{"formula": "Cd₂MgO₃", "sg": "Cc, monoclinic", "xc": "PBEsol", "unit cell volume (24 atoms) [Å³]": 348.8}
{"formula": "Bi₂In₂Te₅", "sg": "P-3m1, trigonal", "xc": "r²SCAN+D3(BJ)", "unit cell volume [Å³]": 292.4, "number of formula units Z": 1}
{"formula": "CsK3Au2Bi2", "sg": "Pm", "xc": "Hartree-Fock", "volume of the unit cell [Å³]": 351.6, "number of formula units Z": 1, "volume per atom [Å³]": 43.95}
{"formula": "ZnCd₆S₇", "sg": "Cm, monoclinic", "xc": "PET-OMAD-S (machine-learned potential)", "unit cell volume (Z = 2) [Å³]": 668.1, "volume per atom [Å³]": 23.86}
{"formula": "TiWV2Ge2", "sg": "P4mm", "xc": "HSE06", "volume of the conventional unit cell [Å³]": 86.77, "number of atoms in the cell": 6}
{"formula": "zircon VScO₄", "xc": "MACE-MPA-0 (machine-learned potential)", "volume of the conventional unit cell (24 atoms) [Å³]": 294.1, "volume per atom [Å³]": 12.25}
{"formula": "B2 NiBe", "xc": "PBE", "unit cell volume (2 atoms) [Å³]": 17.82}
{"formula": "zinc-blende GeSi", "xc": "r²SCAN+rVV10", "unit cell volume [Å³]": 169.3, "number of formula units Z": 4}